First-principles data

formula; space group; method; result
HfPdAgZn; F-43m; vdW-DF-cx; "unit cell volume 262.1 Å³; number of atoms in the cell 16"
cubic PtCo3Fe4; #229; r2SCAN+rVV10; "unit cell volume (Z = 2) 193.9 Å³; volume per atom 12.12 Å³"